When Sn2GeSSe5 (No. 156) is calculated with MS0 (remark: doubtful: it includes the strain energy of another functional's geometry), the formation enthalpy is -0.23 eV atom⁻¹.
When BaPdAuBi2 (P21/m) is calculated with r2SCAN+rVV10, the formation enthalpy is -0.65 eV atom⁻¹.
We ran r2SCAN+rVV10 on Zn5S2Se2Te (Imm2) and found that its formation enthalpy is -0.81 eV atom⁻¹.
We ran r²SCAN on Ac2InN3 (No. 62) and found that its formation enthalpy is -0.94 eV atom⁻¹.